| Crystal | Space group | Functional | Energy above the hull (EAH) [meV/atom] | Crystal binding energy relative to isolated atoms [eV/atom] | Total density of states (TDOS) at EF [per eV per atom] | γ_bare [mJ/(mol K²)] | Density ρ [g/cc] |
|---|---|---|---|---|---|---|---|
| ZnSc₆S₅ (zinc scandium sulfide) | C2/m, monoclinic | r2SCAN meta-GGA | 31 | 5.17 | 0.35 | 9.8 | 3.79 |